DFT results

At the r2SCAN+rVV10 level, Cu2PdSb2 (P1, triclinic) shows a unit cell volume (Z = 16) of 1462 Å³.

At the PBEsol level, CuK4As2 (R-3m, rhombohedral) shows a unit-cell volume (hexagonal axes, Z = 3) of 727.3 Å³.

According to PBE, PrFeCo3B (P6/mmm) has a cell volume of 156.6 Å³ and a number of formula units Z of 2.

At the r2SCAN level, Bi2S3O12 (C2/c, monoclinic) shows a cell volume V of 971.0 Å³, a number of formula units Z of 4 and a volume per atom of 14.28 Å³.

At the LDA level, Ga2Zn (P4/mmm, tetragonal) shows a cell volume (3 atoms) of 49.41 Å³.

According to r2SCAN, Mn6GeSi (P4/mmm, tetragonal) has a volume of the unit cell of 99.36 Å³ and a number of formula units Z of 1.

According to LDA, GaAgZn2 (P4/mmm, tetragonal) has a cell volume V (4 atoms) of 59.70 Å³ and a volume per atom of 14.93 Å³.

At the r2SCAN level, Y4As2S3 (P-6m2, hexagonal) shows a unit cell volume of 230.3 Å³ and a number of atoms in the cell of 9.

At the r2SCAN level, Li2B3C3 (P63/mcm, hexagonal) shows a cell volume (16 atoms) of 135.8 Å³ and a volume per atom of 8.490 Å³.

According to LDA, CrYF6 (Fm-3m, cubic) has a cell volume V (Z = 4) of 517.7 Å³ and a volume per atom of 16.18 Å³.

At the SevenNet-0 (machine-learned potential) level, YAgCs2F6 (Fm-3m, cubic) shows a cell volume of 830.7 Å³ and a number of formula units Z of 4.

According to SevenNet-l3i5+D3(BJ) (machine-learned potential), 3R-MoS2 (R3m, rhombohedral) has a unit cell volume (hexagonal axes, Z = 3) of 156.1 Å³.

According to r2SCAN, NiCo2Sb6 (P-31m, trigonal) has a conventional cell volume of 187.1 Å³ and a number of formula units Z of 1.

At the r2SCAN+rVV10 level, AcLaBr6 (P-6, hexagonal) shows a conventional cell volume of 257.0 Å³ and a number of atoms in the cell of 8.

At the r2SCAN level, AlGaNP (R3m, rhombohedral) shows a volume of the conventional unit cell (hexagonal axes) of 183.9 Å³, a number of formula units Z of 3 and a volume per atom of 15.33 Å³.

According to PET-MAD-S 1.6 (machine-learned potential), AgRbF2 (R-3m, rhombohedral) has a volume of the unit cell (hexagonal axes) of 295.0 Å³ and a number of atoms in the cell of 12.